trigonal Na₄Li₂ZrTi₃Te₉ (P3m1)
functional: r²SCAN
shear modulus: 18 GPa
Young's modulus: 45 GPa

tetragonal YTiNi₂ (P4/mmm)
functional: r²SCAN
shear modulus: 44.9 GPa
Young's modulus: 120 GPa
Poisson ratio: 0.33
density: 6.58 g/cm³
hydrostatic bulk modulus: 120 GPa
universal anisotropy index: 0.59

rhombohedral Sc₄Pt₂AuZn (R3̄m)
functional: r²SCAN
shear modulus: 40.8 GPa
Young's modulus: 110 GPa
Poisson ratio: 0.35
density: 9.44 g/cm³
hydrostatic bulk modulus: 121 GPa
universal anisotropy index: 0.31

orthorhombic Y₂Rh₂Al (Immm)
functional: r²SCAN
shear modulus: 34.5 GPa
Young's modulus: 93.9 GPa
Poisson ratio: 0.36
density: 6.79 g/cm³
hydrostatic bulk modulus: 111 GPa
universal anisotropy index: 1.4